MACE-MPA-0+D3(BJ) (machine-learned potential) run on La₂GeBr₂ (#166) finished: unit cell volume (hexagonal axes) = 510.2 Å³, number of formula units Z = 3
r2SCAN+rVV10 run on Ga₃V₃P₈ (#174) finished: unit-cell volume (Z = 1) = 283.7 Å³
r2SCAN+U run on Mg₃₀NiCoO₃₂ (#123) finished: unit cell volume = 595.2 Å³, number of formula units Z = 1
r2SCAN run on AuSnAs (#5) finished: cell volume (12 atoms) = 302.3 Å³
PBEsol run on WAl2B2 (Imm2) finished: unit cell volume (Z = 2) = 124.4 Å³
AM05 run on cadmium ferrite (CdFe₂O₄) finished: unit cell volume = 647.9 Å³, number of atoms in the cell = 56
LDA run on Tl₃VS₄ (#217) finished: cell volume V = 391.7 Å³, number of formula units Z = 2
r2SCAN run on Ba₃CaSb₂O₆ (#164) finished: cell volume V = 221.5 Å³, number of formula units Z = 1, volume per atom = 18.46 Å³
AM05 run on WRu₂Ni (#139) finished: unit cell volume (8 atoms) = 104.7 Å³
r2SCAN run on Cr₆O (#162) finished: volume of the unit cell (Z = 1) = 75.17 Å³
r2SCAN+D4 run on BaSrTi₂O₆ (#225) finished: conventional cell volume (40 atoms) = 491.2 Å³, volume per atom = 12.28 Å³
r2SCAN+U run on BiMnO(AsO₄) (#2) finished: cell volume = 222.6 Å³, number of atoms in the cell = 16, volume per atom = 13.91 Å³